Simulation summary

crystal; space group; system; method; remark; result
triclinic CaMo2O4; P-1; temperature: 300; Boltzmann equation in r2SCAN; -; "orientation-averaged phonon thermal conductivity at room temperature from r²SCAN Boltzmann transport calculations 21.08 W/mK; 300 K lattice thermal conductivity (LTC) in the lowest-κ direction from r2SCAN Boltzmann transport calculations 13.74 W/mK; lattice thermal conductivity anisotropy ratio κ_max/κ_min at room temperature (BTE, r2SCAN) 1.83; average phonon linewidth-to-frequency ratio at room temperature from the Boltzmann transport equation with r2SCAN 0.66 %; fraction of the phonon thermal conductivity carried by interband tunneling at room temperature (r2SCAN BTE) 0.91 %"
AsPO4; Pnma; -; r2SCAN+rVV10 and r2SCAN; -; "band center of the strongest IR absorption 904 cm^-1; integrated molar absorption coefficient of the strongest IR band 1560 km/mol; total intensity of the IR-active modes 5231 km/mol; largest ω_LO among the polar modes 1268 cm^-1"
tetragonal CrNi9Si2; P4/mmm; -; DFT (r2SCAN); -; "elastic tensor component C11 313 GPa; elastic tensor component C12 185 GPa; elastic tensor component C13 180 GPa; elastic tensor component C33 313 GPa; elastic tensor component C44 146 GPa; elastic tensor component C66 145 GPa"
orthorhombic Ti2Ta2O9; Cmmm; -; hybrid DFT (HSE06); -; "theoretical smallest direct gap 3.65 eV; theoretical E_g (with SOC) 3.08 eV"
cubic ZrMo2(110) on top of orthorhombic In4Te3(010); -; -; r2SCAN+rVV10; -; "shortest interatomic distance across the interface 2.83 Å; interface dipole potential -0.592 eV"
rhombohedral Sn3TeSe5; R3; -; rVV10; -; theoretical bandgap 0.00 eV
rhombohedral AgIrS2; R-3m; -; DFT (PBEsol); -; "elastic tensor component C13 84.90 GPa; elastic tensor component C33 261.3 GPa; elastic tensor component C44 11.34 GPa; Poisson's ratio ν_H in the Hill approximation 0.383"
In6Sn8S19; P1; -; DFT (r2SCAN); -; density 4.89 g/cm^3
cubic MoPt3; Pm-3m; -; HSE12s; -; bulk modulus B_0 269 GPa
tetragonal LiBeAsO4; I-4; -; DFT (r2SCAN); -; "d_NN(Be–O) 1.62 Å; d_NN(As–O) 1.69 Å; d_NN(Li–O) 2.03 Å"
L10-ordered MnGa; -; -; DFT (r2SCAN); -; magnetic moment 0.00 μB per atom
tetragonal K2CrPN4; I-4; -; DFT (r2SCAN); -; "K 3p orbital occupancy per atom 6.0; E_F-referenced center of mass of the occupied K 3p partial DOS -14.67 eV; Cr 3d orbital occupancy per atom 4.4; E_F-referenced center of mass of the occupied Cr 3d partial DOS -4.36 eV; P 3p orbital occupancy per atom 1.1; E_F-referenced center of mass of the occupied P 3p partial DOS -6.56 eV"
cubic LaB6(111) on top of hexagonal MoN(11-20); -; -; r2SCAN+rVV10; -; "work of interfacial separation 2.73 J/m2; shortest interatomic distance across the interface 1.53 Å; contact potential difference -0.172 eV"
cubic TiN(100) on top of fcc Cu(111); -; -; r2SCAN+rVV10; -; "work of interfacial separation 1.82 J/m2; shortest interatomic distance across the interface 2.11 Å; contact potential difference -2.09 eV"
orthorhombic Mg3Se2S; Immm; -; DFT (r2SCAN); -; isochoric specific heat capacity (298 K) 0.529 J/g·K
NiSeO4; Cmcm; (110) surface, ending in O over Se and 2 O; r2SCAN+U; -; E_surf 0.89 J/m2
monoclinic Cu6Sn5(110) on top of hexagonal Mg(10-11); -; -; r2SCAN+rVV10; -; "work of interfacial separation 1.66 J/m2; shortest interatomic distance across the interface 2.52 Å; contact potential difference 0.521 eV"
tetragonal Y2CuAu3Al4; P-4m2; -; DFT (r2SCAN); -; "width of the photon-energy range with hyperbolic dispersion 0.00 eV; absorptive part ε_2 of the interband dielectric function averaged from 800 to 2500 nm 29"
Ca2Au2Zn; Immm; -; DFT (r2SCAN); -; "shear modulus 21.9 GPa; Young's modulus 58.9 GPa; Poisson's ratio (μ) 0.34; density 7.82 g/cm^3; bulk modulus under hydrostatic loading 61.6 GPa; elastic anisotropy index Aᵁ 0.94"
cubic Co3Ni; Pm-3m; (111) surface, thickness t = 4.0 Å; mBEEF; doubtful: it includes the strain energy of another functional's geometry; E_surf 2.18 J/m2
orthorhombic Ca2ZnAs2; Ibam; -; hybrid DFT (HSE06); -; "theoretical smallest direct gap 1.34 eV; theoretical E_g (with SOC) 0.85 eV"
monoclinic Y3Rh7Ge4; C2/m; -; DFT (r2SCAN); -; formation energy from the elements -0.92 eV per atom
La2(CN2)NCl; Cmmm; at 300 K; DFT (r2SCAN); -; "lattice thermal conductivity along the a axis 2.4 W/mK; κ_ph ∥ b 2.6 W/mK; lattice thermal conductivity along the c axis 6.0 W/mK"
GdCuO2; P63/mmc; at 600 K; DFT (r2SCAN); -; "a-axis lattice thermal conductivity of a single 100 nm grain 4.0 W/mK; b-axis κ_ph within one 100 nm crystallite 4.0 W/mK; κ_L along c in a single 100 nm grain 4.5 W/mK"
cubic Mg2Sc6O; Fm-3m; -; HISS; -; minimum optical phonon frequency ω_min at the Γ point (imaginary modes negative) 50.35 cm^-1
triclinic Al2Ti3O5; P-1; -; r2SCAN+U; -; formation energy from the elements -2.66 eV per atom
baddeleyite-type HfO2; -; (Y(Hf) + S(O)) complex; DFT (r2SCAN); "the host may rearrange around S_O–Y_Hf(+5); S_O–Y_Hf(+5) may not be converged; a level of S_O–Y_Hf may be missing"; (3+/5+) defect level above the top of the valence band 0.48 eV
orthorhombic Ba3Al2P4; Pnma; evaluated at temperature T = 300 K; r2SCAN+rVV10; -; "cubic-to-harmonic force ratio in percent at classical thermal displacements 20; percentage contribution of four-phonon processes to the scattering of heat-carrying phonons 5; coherences' conductivity κ_C as a percentage of total lattice thermal conductivity 8"
hexagonal NpBr3; P63/m; -; r2SCAN+U; -; "average Bader volume per Np atom 21.2 Å³; average Bader volume per Br atom 32.4 Å³"
monoclinic V2O4F; Cc; -; r2SCAN+U; -; "d_NN(V–O) 1.63 Å; d_NN(V–F) 1.82 Å"
monoclinic C10H16CdN6NiO2; C2/c; -; r2SCAN+rVV10 shifted to the HSE06 gap; -; "refractive index n (λ → ∞) 1.62; ε_∞ 2.62; n(589 nm) 1.64; birefringence in the long-wavelength limit 0.089; birefringence (λ = 589 nm) 0.095; Abbe no. 43"
monoclinic C4H14ClErO9; C2/c; -; r2SCAN+rVV10 shifted to the HSE06 gap; -; "refractive index along the b axis at 589 nm 1.55; refractive index at 589 nm in a direction 39° from the a axis 1.56; principal index of refraction at λ = 589 nm with vibration direction 19° from c 1.65"